SnGe8Pb3 [Pmm2, #25]
functional: LDA
unit cell volume (Z = 1): 331.4 Å³

MgCrBO4 [Ccc2, #37]
functional: PBE+U
unit cell volume: 619.4 Å³
number of atoms in the cell: 56

Cu4Au3Zn [P4/mmm, #123]
functional: r2SCAN
unit cell volume: 112.6 Å³
number of atoms in the cell: 8

Ag2SbPS6 [Cm, #8]
functional: PBE+D3(BJ)
unit cell volume: 428.3 Å³
number of formula units Z: 2

Ag2CuAsS4 [C2, #5]
functional: r2SCAN
unit cell volume (16 atoms): 334.9 Å³
volume per atom: 20.93 Å³

TiAg2Au [Fmmm]
functional: EAM (force field)
unit cell volume: 276.7 Å³
number of formula units Z: 4

Hf5Pt2In4 [Pnma]
functional: r2SCAN
unit cell volume: 898.5 Å³
number of atoms in the cell: 44

ordered Si0.75Ge0.25S2 [I-42m, #121]
functional: HSE06+D3(BJ)
unit cell volume: 489.1 Å³
number of atoms in the cell: 24

CrB-type ZrNi
functional: PBE
unit cell volume: 134.4 Å³
number of atoms in the cell: 8

LiHg2TlSe3S [Cm, #8]
functional: r2SCAN
unit cell volume: 439.7 Å³
number of atoms in the cell: 16

AgAl3 [C2/m, #12]
functional: MACE-MPA-0 (machine-learned potential)
unit cell volume (16 atoms): 266.0 Å³

AgBiS2 [R-3m]
functional: r2SCAN
unit cell volume (hexagonal axes, Z = 3): 266.7 Å³

FeCo2 [P-3m1]
functional: r2SCAN
unit cell volume (3 atoms): 33.42 Å³
volume per atom: 11.14 Å³

MnNiSi [Pnma, #62]
functional: r2SCAN
unit cell volume: 143.6 Å³
number of atoms in the cell: 12

TiMo2RuN2 [Imm2, #44]
functional: r2SCAN
unit cell volume (12 atoms): 141.3 Å³
volume per atom: 11.78 Å³

Cs2NaAl3F12 [R-3m, #166]
functional: r2SCAN
unit cell volume (hexagonal axes, 54 atoms): 779.2 Å³

Ti4Co [I4/m, #87]
functional: MACE-MPA-0 (machine-learned potential)
unit cell volume: 152.7 Å³
number of atoms in the cell: 10
volume per atom: 15.27 Å³

CoCu3 [Pm-3m, #221]
functional: PBE
unit cell volume (Z = 1): 47.04 Å³
volume per atom: 11.76 Å³

YAgTeS [Cmm2, #35]
functional: rSCAN
unit cell volume (Z = 4): 406.0 Å³

AgCuTl2S4 [I-4]
functional: PBEsol
unit cell volume (16 atoms): 372.6 Å³
volume per atom: 23.29 Å³

Ti3SSe5 [Cm, #8]
functional: LDA
unit cell volume (Z = 2): 353.0 Å³

Cu2HPTe4 [P1, #1]
functional: LDA
remark: doubtful
unit cell volume (8 atoms): 182.6 Å³

PtCoSTe [R3m, #160]
functional: rev-vdW-DF2
unit cell volume (hexagonal axes, Z = 3): 242.6 Å³
volume per atom: 20.22 Å³

Ru2TiSi [Fm-3m, #225]
functional: PBE+D3
unit cell volume (16 atoms): 209.1 Å³

AgHg2BSe4 [I-4, #82]
functional: r²SCAN+rVV10
unit cell volume: 379.7 Å³
number of formula units Z: 2

TiS2 [P63/mmc, #194]
functional: rev-vdW-DF2
unit cell volume (6 atoms): 113.9 Å³

Mg3MnSn2Br18 [P-1]
functional: PBEsol
remark: doubtful: it relaxed to a cell whose proportions differ from the given one's by over 8%
unit cell volume: 649.3 Å³
number of atoms in the cell: 24
volume per atom: 27.05 Å³

Ti3TaC2 [R-3m, #166]
functional: r²SCAN+rVV10
unit cell volume (hexagonal axes): 477.7 Å³
number of formula units Z: 6

Cd3Pb2Se4Te [R3m, #160]
functional: PBEsol
unit cell volume (hexagonal axes): 992.4 Å³
number of formula units Z: 3

WOBrCl [C2/m]
functional: r²SCAN+rVV10
unit cell volume (Z = 4): 321.1 Å³

CsRaBiTeO6 [P42/mmc, #131]
functional: r2SCAN
unit cell volume (Z = 2): 321.2 Å³

Cu2InAlSe2S2 [C2, #5]
functional: HSE06
unit cell volume: 346.6 Å³
number of atoms in the cell: 16